Calculated properties

Mg$_2$SrN$_2$ in P$\bar{3}$m1 / r2SCAN meta-GGA / cell volume: 71.70 Å³ / number of formula units Z: 1
NbTiN$_2$ in Pmma / MS-B86bl / volume of the unit cell: 81.08 Å³ / number of atoms in the cell: 8
As9F in R3 / r²SCAN+rVV10 / cell volume V (hexagonal axes): 2708 Å³ / number of atoms in the cell: 90
Rb3CoH6 in Fm-3m / mBEEF / conventional cell volume (Z = 4): 646.9 Å³
PdNb$_3$ in Pm$\bar{3}$n / HISS / unit cell volume (8 atoms): 136.9 Å³
Hf2S in P63/mmc / r²SCAN+D4 / unit-cell volume (Z = 2): 115.7 Å³ / volume per atom: 19.28 Å³
TaZrCN in R-3m / DFT (PBEsol) / cell volume (hexagonal axes, 24 atoms): 275.3 Å³ / volume per atom: 11.47 Å³
bcc Ag / DFT-LDA / unit cell volume: 32.69 Å³ / number of atoms in the cell: 2
MoW$_{17}$Se$_{36}$ in P$\bar{6}$m2 / HSE06+D3 / volume of the conventional unit cell: 1021 Å³ / number of formula units Z: 1
Ga$_3$BNP$_3$ in Amm2 / r²SCAN+D3(BJ) / unit cell volume (Z = 2): 251.1 Å³
Th$_5$Si$_3$N in P6$_3$/mcm / r2SCAN meta-GGA / volume of the conventional unit cell: 428.2 Å³ / number of atoms in the cell: 18
AlV$_2$Ti$_3$ in Cmmm / vdW-DF2 / unit cell volume (Z = 2): 193.9 Å³
IrSi$_2$ in Cmce / r²SCAN+SOC / volume of the conventional unit cell (24 atoms): 352.3 Å³
Y$_2$NBrF in P$\bar{3}$m1 / r²SCAN+D4 / cell volume: 180.4 Å³ / number of formula units Z: 2
ordered Rb$_{0.5}$Li$_{0.5}$Se in P6$_3$/mmc / PET-OMAD-S+D3(BJ) (machine-learned potential) / volume of the unit cell: 207.2 Å³ / number of atoms in the cell: 8 / volume per atom: 25.90 Å³
Ga2AlIn2Sb5 in R3m / r2SCAN meta-GGA / volume of the unit cell (hexagonal axes): 944.3 Å³ / number of formula units Z: 3